{"formula": "HfMnGe", "sg": "No. 189", "xc": "r2SCAN meta-GGA", "modulus of the manganese nuclear quadrupole coupling e²Qq/h [MHz]": 7.05, "highest pure quadrupole resonance frequency of manganese [MHz]": 1.93}
{"formula": "FeSbO4", "sg": "No. 109", "case": "temperature: 300", "xc": "Boltzmann equation in PET-OMat, on a structure that the potential relaxed and DFT didn't", "isotropic average of the lattice thermal conductivity κl at 300 K from MLP-based BTE calculations [W/(m·K)]": 20.04, "lattice thermal conductivity (LTC) along the highest-LTC direction, MLFF-based BTE, 300 K [W/(m·K)]": 24.93, "lowest directional lattice thermal conductivity at 300 K from the Boltzmann transport equation with a machine-learning interatomic potential [W/(m·K)]": 17.59, "lattice thermal conductivity anisotropy ratio κ_max/κ_min at 300 K (BTE, machine-learned potential)": 1.42, "MLIP-BTE average κ_lat at 300 K with no isotope scattering [W/(m·K)]": 20.15, "MLIP-predicted mean relative line width of the phonon modes at 300 K from the Peierls-Boltzmann equation [%]": 1.13}
{"formula": "ordered Sn0.1875Ge0.75Si0.0625", "sg": "No. 160", "xc": "SevenNet-l3i5 (machine-learned potential)", "polycrystalline shear modulus in the Voigt-Reuss-Hill approximation [GPa]": 21.58, "VRH Young's modulus [GPa]": 57.22, "second-order elastic constant C11 [GPa]": 84.67, "second-order elastic constant C12 [GPa]": 40.40, "second-order elastic constant C13 [GPa]": 38.63, "second-order elastic constant C33 [GPa]": 87.53}
{"formula": "HgMg6Te7", "sg": "No. 119", "xc": "DFT (PBEsol)", "formation energy from the elements [eV per atom]": -0.72}
{"formula": "K2Fe2(SO4)3", "sg": "P212121", "xc": "r2SCAN+U", "modulus of rigidity [GPa]": 24.6, "Young's modulus [GPa]": 63.3, "Poisson's ratio": 0.29, "density ρ [g/cm3]": 3.17, "modulus of hydrostatic compression [GPa]": 49.8, "universal elastic anisotropy (AU)": 0.28}
{"formula": "Mn3Cr2V(PO4)6", "sg": "No. 1", "xc": "r2SCAN+U", "net magnetization [Bohr magnetons per atom]": 0.11}
{"formula": "RhPd2Ag", "sg": "No. 123", "xc": "r2SCAN meta-GGA", "net magnetization [Bohr magnetons per atom]": 0.48}
{"formula": "Cs2NaTiOF5", "sg": "I4mm", "xc": "r2SCAN meta-GGA", "formation energy from the elements [eV per atom]": -3.29}
{"formula": "BaIn2Te4", "sg": "No. 66", "xc": "DD-r2SCANH with spin-orbit coupling", "computed bandgap [eV]": 1.77}
{"formula": "C12H8ClNO5S", "sg": "No. 2", "xc": "r2SCAN+rVV10", "effective mass of electrons along the crystallographic a axis [m0]": 2.0}
{"formula": "Cu2HgSnTe3Se", "sg": "Cm", "case": "at 300 K", "xc": "r2SCAN+rVV10", "lattice contribution to the thermal conductivity parallel to a [W/(m·K)]": 2.2, "LTC along the b-axis [W/(m·K)]": 2.2, "LTC along the c-axis [W/(m·K)]": 1.8}
{"formula": "TbIrGe", "sg": "Pnma", "xc": "r2SCAN meta-GGA", "N(EF) [per eV per atom]": 0.34}
{"formula": "B6P3AsSb2", "sg": "No. 156", "xc": "DFT (PBEsol)", "bulk modulus K [GPa]": 136}
{"formula": "Gd2RuO6", "sg": "No. 147", "xc": "r2SCAN meta-GGA", "net magnetization [Bohr magnetons per atom]": 0.00}
{"formula": "In5AlN4Sb2", "sg": "No. 156", "xc": "DFT-LDA", "atomic volume [Å³/atom]": 18.6}
{"formula": "C7H7NO2S", "sg": "No. 14", "xc": "r2SCAN+rVV10", "VB1–VB2 splitting [eV]": 0.00}